First-principles data

[DFT (r2SCAN)] tetragonal SnGa₇Sr₂ (space group #115) (remark: metallic, and in good metals electrons carry most of the heat): Pugh's ratio B/G = 2.82, longitudinal wave speed cL = 3.72 km/s, transverse sound velocity = 1.82 km/s, average speed of sound = 2.05 km/s, Debye temperature (ΘD) = 217 K, lower limit of lattice thermal conductivity = 0.52 W/m·K